First-principles data

Compound	Space group	Theory	(V_xx − V_yy)/V_zz at the Hf site	V_zz at the O nucleus [×10²¹ V/m²]	(V_xx − V_yy)/V_zz at the O site
Hg3HfO2F6	R-3m, rhombohedral	r²SCAN+rVV10	0.00	-17.2	0.00